Calculated properties

Bi2 Br9 Cs1 Rb2 [No. 164] was studied in r2SCAN shifted to the HSE06 gap with spin–orbit coupling, where its calculated blueshift of the absorption onset from the bandgap equals 0.17 eV, its direct absorption edge (α = 10 μm⁻¹) equals 2.61 eV, its absorption coefficient at 589 nm from direct transitions equals 0.00 per μm and its limiting efficiency of a 0.5-micrometre-thick solar cell based on the direct absorption spectrum equals 13.4 %. Within r2SCAN+rVV10 shifted to the HSE06 gap, Al1 Br1 Hg1 Se1 [No. 156] is found to have a calculated blueshift of the absorption onset from the bandgap of 0.50 eV, a direct absorption edge (α = 10 μm⁻¹) of 2.85 eV, an absorption coefficient at 589 nm from direct transitions of 0.00 per μm and a limiting efficiency of a 0.5-micrometre-thick solar cell based on the direct absorption spectrum of 6.2 %.